r2SCAN with independent particles and HSE06's gap, where absorption reaches 1 per μm gives BiO₈Se₂V (P2₁/c) (at the r2SCAN geometry) (remark: by direct transitions alone, 0.32 eV above the indirect gap) a calculated optical gap E_opt of 3.79 eV.
r2SCAN with independent particles and HSE06's gap, where absorption reaches 1 per μm predicts that silicon (Si) (at the r2SCAN geometry) (remark: by direct transitions alone, 2.17 eV above the indirect gap) has a calculated optical gap E_opt of 3.31 eV. As measured, it has a band gap of 1.11 eV (diamond, 298 K).